Calculated properties

defect chalcopyrite zinc indium selenide, 300 K by r2SCAN+rVV10 => median free path ℓ of the phonons that carry heat 69 nm, median speed of heat-carrying phonons 1.7 km/s, median relaxation time τ of the heat carriers 36 ps
PdSO3 (P21/m) by r2SCAN+rVV10 => mean atomic volume 13.8 Å³ per atom